Calculated properties

When the lithium indium fluoride Li4InF7 (No. 216) is calculated with the RPA on formation and cohesion (on r2SCAN's orbitals) (remark: from fcc In), the E_f (RPA) is -3.003 eV atom⁻¹.

We ran the RPA on formation and cohesion (on r2SCAN's orbitals) on zinc-blende AlAs (F-43m) (remark: from grey As) and found that its E_f (RPA) is -0.67 eV atom⁻¹. Experiment gives it a formation enthalpy of -28 kcal/mol.

When antifluorite Cu2Te is calculated with the RPA on formation and cohesion (on r2SCAN's orbitals), the E_f (RPA) is -0.02 eV atom⁻¹ and the RPA cohesive energy is 2.93 eV atom⁻¹. Experiment gives Cu2Te (phase not stated) a formation enthalpy of -10 kcal/mol (298 K) and a cohesive energy of 3.18 eV per atom (heats of formation).

We ran the RPA on formation and cohesion (on r2SCAN's orbitals) on Ca2TeBr2 (No. 164) and found that its E_f (RPA) is -2.13 eV atom⁻¹ and its RPA cohesive energy is 3.67 eV atom⁻¹.

When Mg2Si5N8 (No. 9) is calculated with the RPA on formation and cohesion (on r2SCAN's orbitals), the E_f (RPA) is -1.20 eV atom⁻¹ and the RPA cohesive energy is 5.42 eV atom⁻¹.

When Br2O3 (No. 2) is calculated with the RPA on formation and cohesion (on r2SCAN's orbitals), the E_f (RPA) is 0.31 eV atom⁻¹ and the RPA cohesive energy is 1.63 eV atom⁻¹.

We ran the RPA on formation and cohesion (on r2SCAN's orbitals) on the Li-Au-In compound LiAu3In (No. 8) (remark: from fcc In) and found that its E_f (RPA) is -0.34 eV atom⁻¹.

When Ba2Sb (I4/mmm) is calculated with the RPA on formation and cohesion (on r2SCAN's orbitals), the E_f (RPA) is -1.04 eV atom⁻¹ and the RPA cohesive energy is 3.15 eV atom⁻¹.